DFT results

| formula | symmetry | functional | result |
|---|---|---|---|
| barium iron arsenide (BaFe8As4) | I4/m, #87 | DFT-r2SCAN | elastic tensor component C16 15.9 GPa |
| InGa2N3 | Cc | DFT-r2SCAN | elastic tensor component C44 78.9 GPa; elastic tensor component C55 74.4 GPa; elastic tensor component C66 102 GPa; elastic tensor component C15 38.7 GPa; elastic tensor component C25 -35.6 GPa; elastic tensor component C35 0.7 GPa |